r2SCAN, harmonic, at constant volume gives Ba2SrAu2Al2O5 in I2_12_12_1 (element: Au) a harmonic phonon specific heat Cph at 298 K using the r2SCAN functional of 245 J/(mol K).